Calculated properties

With a dielectric-dependent hybrid + SOC, we obtain for the junction between CaTiO3 and La0.5Y0.5AlO3 grown on CaTiO3(001) a VBO (CaTiO3 − La0.5Y0.5AlO3) of 0.263 eV, a calculated Eg(CaTiO3) of 3.919 eV and a calculated Eg(La0.5Y0.5AlO3) of 6.579 eV.

With HSE06, we obtain for Pd4S in P-421c an electronic DOS in a window of about ±0.4 eV centered on the Fermi energy of 0.375 states/eV per atom.

Calculations on AlGa4Mg3 in Pmma with r²SCAN yield a Mg–Ga nearest-neighbor distance of 2.84 angstrom and a Ga–Al nearest-neighbor distance of 2.88 angstrom.

With r²SCAN, we obtain for CuF3 in Fd-3m a modulus of rigidity (G) of 41 GPa and a Young's modulus of 100 GPa.

Calculations on brownmillerite-type Ca2Cr2O5 with HSE06 yield a magnitude of the largest Cr magnetic moment within atomic spheres of 2.38 μ_B.

With HSE06 + SOC, we obtain for the junction between HgCdTe (Hg fraction 0.6875) and ZnCdTe (Zn fraction 0.25) grown on Zn0.25Cd0.75Te(001) a CBO (Zn0.25Cd0.75Te − Hg0.6875Cd0.3125Te) of 0.903 eV, a VBO (Hg0.6875Cd0.3125Te − Zn0.25Cd0.75Te) of 0.387 eV, a calculated Eg(Hg0.6875Cd0.3125Te) of 0.0847 eV and a calculated Eg(Zn0.25Cd0.75Te) of 1.37 eV.

Calculations on LaO4Zn3 in Pm-3n with SevenNet-0 (machine-learned potential) yield an atomic volume of 13.0 A^3/atom.

With GGA-PBEsol, we obtain for Au4MgSb2 in P42/mnm an E_f of -0.07 eV/atom.

Calculations on IrSr2Zn2 in C2/m with r²SCAN yield an average volume of strontium atoms by Bader partitioning of 21.3 Å^3, an average volume of iridium atoms by Bader partitioning of 33.8 Å^3 and an average volume of zinc atoms by Bader partitioning of 27.2 Å^3.

Calculations on CoSiSm in P4/nmm with r²SCAN yield a bulk modulus B of 80 GPa.

With HSE06, we obtain for the Mg 2p3/2 core level of B9MgN in R-3m a binding energy relative to the valence band maximum of 50.22 eV.

Calculations on Ca2MgPd2 in Immm with r²SCAN yield a resistivity ρ at 300 K of 7.3 uOhm cm.

With r2SCAN+U, we obtain for CeF7Zr in P21 an electron effective mass for density of states calculations of 27 m₀, an effective density of states at the conduction band edge at 300 K of 3.5e+21 cm⁻³, a spacing of the two lowest conduction bands in the spin channel of the CBM of 0.00 eV, an exchange splitting between the conduction band minima of the two spin channels of 0.65 eV, a hole DOS mass mdh of 29 m₀ and an effective density of states for holes at T = 300 K of 3.9e+21 cm⁻³.

Calculations on B2O3 in Fdd2 with HSE06 yield an E_f of -2.46 eV/atom. In the lab, B2O3 (phase not stated) shows a formation enthalpy of -1272.8 kJ/mol, or -2.6383 eV/atom (298 K, crystalline).

With HSE06, we obtain for V4Ir in C2/m a lowest optical phonon frequency at Γ (imaginary shown as negative) of 152.1 1/cm.

With HSE06, we obtain for O5Se2Zn in Pbcn a calculated Eg^dir of 4.41 eV and a bandgap calculated with spin–orbit coupling (SOC) of 4.41 eV.

Calculations on B2LuO6Sc in R-3 with HSE06 yield an a of 4.835 angstrom, a cell length c of 15.81 angstrom, a ρ of 5.253 g/cm3 and a mean nearest-neighbor separation of 1.537 angstrom.

With r2SCAN+rVV10, we obtain for AsSbTe3 in Pnma a calculated Eg^dir of 0.60 eV and a bandgap calculated with spin–orbit coupling (SOC) of 0.38 eV.

Calculations on Pnma GeSe(100) on Cmc21 Si2N2O(110) with r2SCAN+rVV10 yield a W_sep of 1.02 J/m², a minimum atom–atom distance between film and substrate of 1.91 angstrom and an interface dipole of -0.686 eV.

With r2SCAN+U + SOC, we obtain for NiO3Sr in P63mc an undoped electrical conductivity over relaxation time along the a axis at 900 K of 0.00020 ×10¹⁸ per Ω m s and a c-axis electrical conductivity per relaxation time σ/τ of the undoped material at 900 K of 0.00022 ×10¹⁸ per Ω m s.

With HSE06, we obtain for Ba2MoNdO6 in C2/m (remark: 4f moments left out) a magnitude of the largest Mo magnetic moment within atomic spheres of 0.50 μ_B.

With PET-OMat-S (machine-learned potential), we obtain for CdSSeSn in Pmmn a lowest optical phonon frequency at Γ (imaginary shown as negative) of -84.76 1/cm.

With r2SCAN+rVV10, we obtain for C4H6FO6Tb in C2/m (remark: has imaginary modes) a minimum phonon frequency (negative if imaginary) of -130 1/cm, a frequency of the highest phonon mode of 3538 1/cm and a highest LO phonon frequency at Γ of 3538 1/cm.

Calculations on a neutral vacant Si site (VSi) (site 3 of 4) in NiPd3Si4 in Pm (32-atom simulation cell) with r²SCAN yield a mean outward displacement of first-shell atoms from the defect site of -0.006 angstrom and a greatest distance moved by any host atom of 0.134 angstrom.

Calculations on C23H40N2O5 in P1 with r2SCAN+rVV10 shifted to the HSE06 gap yield a refractive index for 589 nm light polarised at an angle of 47° to the b-axis of 1.55, a refractive index at 589 nm at 40° to the c axis of 1.61 and a refractive index for 589 nm light polarised at an angle of 43° to the b-axis of 1.65.

Calculations on V2RhIr9 in P4/mmm with r²SCAN yield a D(EF) of 0.79 per eV per atom.

With HSE06, we obtain for Cl2F4Tl2W in C2/m a magnitude of the largest W magnetic moment within atomic spheres of 0.88 μ_B.

Calculations on rock-salt CaTe in Fm-3m with r2SCANh yield an isotropic modulus of rigidity of 26.7 GPa, an aggregate Young's modulus of 65.7 GPa, an effective isotropic Poisson ratio of 0.228, an elastic stiffness constant C11 of 90.8 GPa, an elastic stiffness constant C12 of 15.0 GPa and an elastic stiffness constant C13 of 15.0 GPa.

Calculations on a (110)-oriented MgS3Y2 surface in I4/mmm (10.7 Å thick film) with HSE03 (remark: doubtful: it includes the strain energy of another functional's geometry) yield a surface energy γ of 0.60 J/m².

With SevenNet-l3i5+D3(BJ) (machine-learned potential), we obtain for Br4PbZn in P2/m an atomic volume of 29.9 A^3/atom.

Calculations on C10H12I8N2Te in C2/c with r2SCAN+rVV10 shifted to the HSE06 gap yield a n(0) of 2.81, a high-frequency dielectric constant ε∞ of 7.89, a 589 nm refractive index of 2.50, an optical birefringence (λ → ∞) of 0.942, a birefringence at 589 nm of 0.594 and a photon energy at which the direct absorption coefficient reaches 1 μm⁻¹ of 1.54 eV.

With r2SCAN with HSE06 band edges, we obtain for a H interstitial defect (H_i) in F6LiTa in R-3 (growth conditions giving the lowest defect formation energy) a formation energy at the VBM for charge state +1 of -3.98 eV, a formation energy at the VBM for charge state 0 of 3.26 eV and a formation energy at the VBM for charge state -1 of 9.21 eV.